First-principles data

crystal	space group	theory	result
TiTa5Sn2	P-4m2	r²SCAN	volume of the conventional unit cell (8 atoms) 147.5 Å³; volume per atom 18.44 Å³
ordered In0.6Al0.4As0.4P0.6	Cm, #8	SevenNet-0 (machine-learned potential)	unit-cell volume (20 atoms) 499.6 Å³